r2SCAN+U shifted to the HSE06 gap gives Li4MnOF5 in C2/m a refractive index at long wavelengths of 1.56, an electronic permittivity of 2.42, a refractive index at 589 nm of 1.58, a birefringence at long wavelengths of 0.259, a birefringence at 589 nm of 0.291 and a Abbe number of 35.

r2SCAN+rVV10 shifted to the HSE06 gap gives Na2Si2Se5 in Cmcm a refractive index at long wavelengths of 2.25, an electronic permittivity of 5.05, a refractive index at 589 nm of 2.36, a birefringence at long wavelengths of 0.041, a birefringence at 589 nm of 0.052 and a Abbe number of 15.

r2SCAN+U shifted to the HSE06 gap gives BaCo<sub>3</sub>(P<sub>2</sub>O<sub>7</sub>)<sub>2</sub> in P2<sub>1</sub>/c, monoclinic a refractive index at long wavelengths of 1.70, an electronic permittivity of 2.87, a refractive index at 589 nm of 1.71, a birefringence at long wavelengths of 0.026, a birefringence at 589 nm of 0.028 and a Abbe number of 64.

r2SCAN+rVV10 shifted to the HSE06 gap gives HgSiSe<sub>3</sub> in P-1, triclinic a refractive index at long wavelengths of 2.59, an electronic permittivity of 6.69, a refractive index at 589 nm of 2.81, a birefringence at long wavelengths of 0.388, a birefringence at 589 nm of 0.459 and an onset of direct absorption at 1 per μm of 2.63 eV.

r2SCAN shifted to the HSE06 gap gives Be<sub>2</sub>InO<sub>2</sub>(PO<sub>4</sub>) in C2/c, monoclinic a refractive index at long wavelengths of 1.67, an electronic permittivity of 2.78, a refractive index at 589 nm of 1.68, a birefringence at long wavelengths of 0.053, a birefringence at 589 nm of 0.056 and a Abbe number of 60.

r2SCAN shifted to the HSE06 gap predicts that FrAsBrF<sub>3</sub> in C2/m, monoclinic has a refractive index at long wavelengths of 1.72, an electronic permittivity of 2.94, a refractive index at 589 nm of 1.75, a birefringence at long wavelengths of 0.126, a birefringence at 589 nm of 0.147 and a Abbe number of 28.

r2SCAN shifted to the HSE06 gap gives K<sub>2</sub>CdPdO<sub>4</sub> (potassium cadmium palladium oxide) in P2/m, monoclinic a refractive index at long wavelengths of 2.24, an electronic permittivity of 5.02, a refractive index at 589 nm of 2.42, a birefringence at long wavelengths of 0.294, a birefringence at 589 nm of 0.422 and an onset of direct absorption at 1 per μm of 2.27 eV.

r2SCAN shifted to the HSE06 gap gives GeSi<sub>15</sub> in P1, triclinic a refractive index at long wavelengths of 3.35, an electronic permittivity of 11.2, a refractive index at 589 nm of 3.77, a birefringence at long wavelengths of 0.001, a birefringence at 589 nm of 0.003 and an onset of direct absorption at 1 per μm of 2.97 eV.

r2SCAN+rVV10 shifted to the HSE06 gap predicts that CsLa<sub>2</sub>Ag<sub>3</sub>S<sub>5</sub> (cesium lanthanum silver sulfide) in Cmcm, orthorhombic has a refractive index at long wavelengths of 2.45, an electronic permittivity of 6.03, a refractive index at 589 nm of 2.63, a birefringence at long wavelengths of 0.090, a birefringence at 589 nm of 0.122 and an onset of direct absorption at 1 per μm of 2.80 eV.

r2SCAN shifted to the HSE06 gap predicts that SrAg<sub>2</sub>ZnF<sub>8</sub> (strontium silver zinc fluoride) in P-1, triclinic has a refractive index at long wavelengths of 1.69, an electronic permittivity of 2.87, a refractive index at 589 nm of 1.77, a birefringence at long wavelengths of 0.246, a birefringence at 589 nm of 0.331 and a Abbe number of 8.0.

r2SCAN+rVV10 shifted to the HSE06 gap gives BaTm<sub>2</sub>Se<sub>4</sub> (barium thulium selenide) in Pnma, orthorhombic a refractive index at long wavelengths of 2.48, an electronic permittivity of 6.16, a refractive index at 589 nm of 2.65, a birefringence at long wavelengths of 0.052, a birefringence at 589 nm of 0.073 and an onset of direct absorption at 1 per μm of 2.97 eV.

r2SCAN+rVV10 shifted to the HSE06 gap predicts that MgSnGe<sub>2</sub>Cl<sub>8</sub> in P-1, triclinic has a refractive index at long wavelengths of 2.03, an electronic permittivity of 4.12, a refractive index at 589 nm of 2.11, a birefringence at long wavelengths of 0.046, a birefringence at 589 nm of 0.045 and a Abbe number of 17.